With r2SCAN+rVV10, we obtain for TiSn2As4 in P3m1 (remark: the magnetic order is undecided) a largest atom-resolved magnetic moment of 0.32 Bohr magnetons, a magnetization of 0.00 T, an absolute spin polarisation at the Fermi level of 0.00 % and an energetic preference for ferromagnetism over the lowest-lying alternative ordering of -1 meV per magnetic atom.

With r2SCAN+U, we obtain for SrLa2CoO6 in Cmmm a largest atom-resolved magnetic moment of 2.15 Bohr magnetons, a magnetization of 0.00 T and an energetic preference for ferromagnetism over the lowest-lying alternative ordering of -8 meV per magnetic atom.

With DFT (r2SCAN), we obtain for Y5C3P in Cmcm (remark: the magnetic order is undecided) a largest atom-resolved magnetic moment of 0.11 Bohr magnetons, a magnetization of 0.07 T and an absolute spin polarisation at the Fermi level of 59 %.

With DFT (r2SCAN), we obtain for orthorhombic CoIrGe₂ in #31 a largest atom-resolved magnetic moment of 0.97 Bohr magnetons, a magnetization of 0.00 T, an absolute spin polarisation at the Fermi level of 0.00 % and an energetic preference for ferromagnetism over the lowest-lying alternative ordering of -17 meV per magnetic atom.